Computed values

I-42m Cu2CdSnS4(001) on Cmcm AgCuS(010) | r2SCAN+rVV10 | work of separation: 0.501 J/m^2 | shortest interatomic distance across the interface: 2.28 Å | potential step due to the interface dipole: -0.306 eV
orthorhombic Br1 Ce3 O4 (Cmcm) | r2SCAN+U | magnetization: 0.22 T
AgPdF3 (P21/m) | r²SCAN | calculated energy band gap: 0.67 eV
Lu3Y2GaN6 (P-6m2) | r²SCAN | min. optical phonon freq. at Γ (imag. as negative): 75.21 cm-1 | mean electronic dielectric constant ε_∞: 6.564 | long-wavelength refractive index n_∞ averaged over polarisation directions: 2.562